Simulation summary

Within SevenNet-l3i5 (machine-learned potential), MnRhPd$_{6}$ in P4/mmm is found to have a bulk modulus of 159 GPa.